Task: estimate the r²SCAN result for trigonal GeSi$_3$O$_8$ [P3m1].
Answer: cell volume V 213.6 Å³ and number of formula units Z 1

Q: What does MACE-MPA-0 (machine-learned potential) give for tetragonal Cr$_8$Co [I4/mmm]?
A: The unit-cell volume is 209.7 Å³ and the number of formula units Z is 2.

Task: estimate the PBEsol result for tetragonal LaAu$_2$Cu$_2$ [I4/mmm].
Answer: cell volume V (Z = 2) 191.9 Å³

Q: What does LDA give for L11 PdPt [R-3m]?
A: The conventional cell volume (hexagonal axes) is 86.93 Å³ and the number of atoms in the cell is 6.

Q: What does optB88-vdW give for trigonal CsSrInI$_6$ [P312] (remark: doubtful: it relaxed to a cell whose proportions differ from the given one's by over 8%)?
A: The unit cell volume is 456.6 Å³ and the number of formula units Z is 1.

Task: estimate the PET-OMat-S (machine-learned potential) result for orthorhombic cesium lead tribromide [Amm2] (remark: doubtful).
Answer: conventional cell volume 841.1 Å³ and number of atoms in the cell 20

Q: What does BLYP give for monoclinic disodium trititanate [P2$_1$/m]?
A: The unit cell volume is 306.2 Å³ and the number of atoms in the cell is 24.

Q: What does HSE06 give for trigonal Tl$_3$Ga$_3$(TeO$_6$)(AsO$_4$)$_2$ [P321]?
A: The cell volume (23 atoms) is 343.8 Å³.

Task: estimate the MACE-MPA-0 (machine-learned potential) result for hexagonal niobium(IV) carbide [P6$_3$/mmc].
Answer: unit cell volume 45.33 Å³ and number of atoms in the cell 4

Task: estimate the PBEsol result for monoclinic Ti$_2$GeWC$_4$ [Cm].
Answer: conventional cell volume (16 atoms) 201.5 Å³

Q: What does r²SCAN give for SrPdGa2 [Cmcm]?
A: The cell volume is 348.5 Å³ and the number of atoms in the cell is 16.

Task: estimate the PBEsol result for orthorhombic Li$_3$HF$_2$ [Immm].
Answer: unit cell volume 96.37 Å³, number of atoms in the cell 12 and volume per atom 8.031 Å³

Q: What does r²SCANh give for tetragonal Mg$_{15}$Sn$_{16}$GeP$_{32}$ [I$\bar{4}$]?
A: The unit cell volume is 3195 Å³ and the number of formula units Z is 2.

Q: What does PBE give for orthorhombic Al$_4$PAs$_3$ [Amm2]?
A: The unit cell volume is 365.4 Å³ and the number of formula units Z is 2.

Task: estimate the SOGGA result for rhombohedral HgCd$_3$S$_3$Te [R3m].
Answer: volume of the unit cell (hexagonal axes) 642.7 Å³ and number of formula units Z 3

Task: estimate the r²SCAN+rVV10 result for tetragonal BeMg$_3$S$_4$ [I$\bar{4}$2m].
Answer: volume of the unit cell 322.5 Å³ and number of atoms in the cell 16

Q: What does PBEsol give for Ba3OS2 [P-3m1]?
A: The volume of the unit cell (Z = 1) is 166.7 Å³.

Task: estimate the r²SCAN result for rhombohedral Na$_5$CuSbAs [R3m].
Answer: unit cell volume (hexagonal axes) 586.4 Å³, number of atoms in the cell 24 and volume per atom 24.43 Å³

Q: What does MACE-MPA-0 (machine-learned potential) give for trigonal Ge$_3$Si$_2$C [P3m1]?
A: The unit cell volume is 110.3 Å³ and the number of formula units Z is 1.

Q: What does r²SCAN+rVV10 give for tetragonal LuPtTe [P4/nmm]?
A: The unit cell volume is 138.1 Å³ and the number of formula units Z is 2.

Q: What does optB88-vdW give for cubic KNa$_3$F$_4$ [Pm$\bar{3}$m]?
A: The conventional cell volume is 118.2 Å³ and the number of formula units Z is 1.

Q: What does HSE06 give for orthorhombic NbPb$_2$ [Fddd]?
A: The volume of the unit cell is 1148 Å³ and the number of formula units Z is 16.

Task: estimate the r²SCAN+rVV10 result for monoclinic K$_3$AgAl$_4$O$_8$ [P2$_1$/c].
Answer: unit cell volume 871.0 Å³ and number of formula units Z 4

Q: What does PET-OMat-S (machine-learned potential) give for cubic Ac$_2$ZnHg [Fm$\bar{3}$m]?
A: The unit-cell volume is 507.6 Å³ and the number of formula units Z is 4.